rhombohedral ZnCrF6 [R-3, No. 148] by PBEsol -> magnetic moment per formula unit 2.0 μB
cubic Pd3Tl [Pm-3m, No. 221] by r²SCAN -> magnetic moment per formula unit 0.00 μB
KIrCl2F4 [P42/mcm] by r²SCAN -> magnetic moment per formula unit 0.00 μB
IrCo3 [Imm2] by r2SCAN+rVV10 -> magnetic moment per formula unit 5.94 μB
monoclinic Rb4(O2)2Cl [P2/m, No. 10] by r2SCAN+rVV10 -> magnetic moment per formula unit 0.00 μB
Li3NbO4 [P2/c] by r²SCAN -> magnetic moment per formula unit 0.00 μB
cubic Rh2FeIn [Fm-3m, No. 225] by r²SCAN -> magnetic moment per formula unit 4.5 μB
Ag2PbHgSe2S2 [C2] by r2SCAN+rVV10 -> magnetic moment per formula unit 0.00 μB
BiF5 [I4/m] by r2SCAN+rVV10 -> magnetic moment per formula unit 0.00 μB
monoclinic LaCu16Zn7AlGe7S32 [Cm, No. 8] by B3LYP -> magnetic moment per formula unit 0.00 μB
cubic Nb2ReRu [Fm-3m, No. 225] by PBE -> magnetic moment per formula unit 0.00 μB
tetragonal CrHfC2 [I4_1/amd, No. 141] by PBEsol (remark: another spin order may be lower) -> magnetic moment per formula unit 1.40 μB
Ni2PtMn [P4/mmm] by PBEsol -> magnetic moment per formula unit 4.61 μB
RbCo2Ni2As2 [R-3m] by r²SCAN -> magnetic moment per formula unit 0.00 μB
monoclinic KMo2ReTe3 [P2_1/m, No. 11] by r2SCAN+rVV10 -> magnetic moment per formula unit 0.00 μB
trigonal Hf3RuCo2 [P-3m1, No. 164] by PBEsol -> magnetic moment per formula unit 1.59 μB